When ordered Mg0.25Cd0.75Se (space group P-43m, No. 215) is calculated with a model fitted to full electron-phonon transport (PBEsol, on bands fitted to HSE06's, with spin-orbit coupling), the best power factor with holes, as a mean over directions, by a model fitted to full matrix elements is 7.9 μW/(cm K²).